ilmenite-type TiSnO3 [R-3]; HSE06; assured HSE06 hole DOS effective mass 0.48 m_0